First-principles data

* Sn2LaLiO6 (R3): DFT (r2SCAN) min. optical phonon freq. at Γ (imag. as negative) 81.99 cm-1, average electronic part of the relative permittivity 4.162, isotropically averaged refractive index n(λ → ∞) 2.040, birefringence (ne − no) -0.038
* CaF2-type Al2Pt, uniaxially strained by -1.2% along [001]: hybrid DFT (HSE06) min. optical phonon freq. at Γ (imag. as negative) 237.2 cm-1
* cubic CsCdCl3 (Pm-3m), +1.5% biaxial strain in the (001) plane: BLYP min. optical phonon freq. at Γ (imag. as negative) 36.65 cm-1
* Sn4HgPbS2Te4 (Cm): PET-OMat-S (machine-learned potential) min. optical phonon freq. at Γ (imag. as negative) 25.74 cm-1
* SbGa3P3As (R3m): PET-OMat-S (machine-learned potential) min. optical phonon freq. at Γ (imag. as negative) 26.14 cm-1
* VInO2 (R-3m): DFT (r2SCAN) min. optical phonon freq. at Γ (imag. as negative) 62.19 cm-1
* EuMg2As2 (P-3m1), (0001) plane strained biaxially by -0.5%: DFT (r2SCAN) min. optical phonon freq. at Γ (imag. as negative) 98.71 cm-1
* AgCu3LuMg (R3m), in the MgScCu3Ag lattice: PET-OMAD-S (machine-learned potential) min. optical phonon freq. at Γ (imag. as negative) 85.33 cm-1
* ordered In0.8Ga0.2P0.6Sb0.4 (R3m), under 8 GPa pressure: MACE-MPA-0 (machine-learned potential) min. optical phonon freq. at Γ (imag. as negative) 20.46 cm-1
* InSrBa2 (P4/mmm): DFT (PBEsol) min. optical phonon freq. at Γ (imag. as negative) 50.49 cm-1, ρab (phonon-limited, 300 K) 53.04 micro-ohm cm, phonon contribution to the c-axis resistivity at 300 K 134.3 micro-ohm cm, electron-phonon coupling strength λ 0.351, electron mean free path λ (300 K) 5.522 nm
* Cu3YP (P4mm): PET-OMat-S (machine-learned potential) min. optical phonon freq. at Γ (imag. as negative) 111.4 cm-1
* RbLi2ScAs2 (P-3m1): SG4 min. optical phonon freq. at Γ (imag. as negative) 59.47 cm-1